Simulation summary

Q: What does r2SCAN with the gap of HSE06, with independent particles give for Ba2Ir3O8 (C2/m)?
A: The film's extinction coefficient k at 365 nm is 0.13 and the film's refractive index n at 365 nm is 1.96.

Task: estimate the r2SCAN, with independent particles result for YTiPd (P4/nmm).
Answer: film's extinction coefficient k at 365 nm 2.10 and film's refractive index n at 365 nm 2.19

Task: estimate the r2SCAN, with independent particles result for VMo4Si3 (I4/mcm).
Answer: film's extinction coefficient k at 365 nm 3.13 and film's refractive index n at 365 nm 2.98